Calculated properties

| Formula | System | Theory | Remark | Result |
|---|---|---|---|---|
| amorphous Si₃N₄ | manganese dopant on a silicon site | HSE06 | this method failed its lab check in oxides; a learned potential made the glass | standard deviation over sites of the transition level above valence band (+1/0) 0.35 eV; standard deviation over sites of the transition level above valence band (0/-1) 0.25 eV; standard deviation over sites of the transition level above valence band (-1/-2) 0.19 eV |
| amorphous zirconium-oxygen (33.3 at.% Zr and 66.7 at.% O) | hydrogen interstitial | HSE06 | this method failed its lab check; a learned potential made the glass | standard deviation over sites of the transition level above valence band (+1/-1) 0.14 eV |
| amorphous aluminum-oxygen (40 at.% Al and 60 at.% O) | scandium dopant on an aluminum site | HSE06 | this method failed its lab check; a learned potential made the glass; the carrier often lies away from the defect | standard deviation over sites of the transition level above valence band (+1/0) 0.24 eV |
| amorphous lanthanum-oxygen (40 at.% La and 60 at.% O) | carbon dopant on an oxygen site | HSE06 | this method failed its lab check; a learned potential made the glass; often metastable | standard deviation over sites of the transition level above valence band (0/-1) 0.40 eV |